Simulation summary

With PET-MAD-S 1.6 (machine-learned potential), we obtain for Ru3Ti5 in No. 123 a volume of the conventional unit cell (8 atoms) of 121.4 Å³.

With r2SCAN+rVV10, we obtain for BeAgLiF4 in No. 82 a volume of the conventional unit cell of 163.8 Å³, a number of formula units Z of 2 and a volume per atom of 11.70 Å³.

With GFN1-xTB (tight binding), we obtain for InAl5P2As4 in P3m1 a volume of the conventional unit cell of 268.0 Å³ and a number of atoms in the cell of 12.

With vdW-DF-cx, we obtain for ZrB12 in Fm-3m a volume of the conventional unit cell of 405.6 Å³ and a number of atoms in the cell of 52.

With r2SCAN+rVV10, we obtain for Sm2O3 in No. 71 a volume of the conventional unit cell (10 atoms) of 172.5 Å³.

Calculations on Ti2HfBa3P6 in No. 12 with DFT-r2SCAN yield a volume of the conventional unit cell (Z = 2) of 562.1 Å³.

With MACE-MPA-0 (machine-learned potential), we obtain for TaScBa2O6 in No. 123 a volume of the conventional unit cell (Z = 1) of 145.0 Å³.

With DFT-r2SCAN, we obtain for NbBiK2O6 in No. 225 a volume of the conventional unit cell of 543.1 Å³ and a number of atoms in the cell of 40.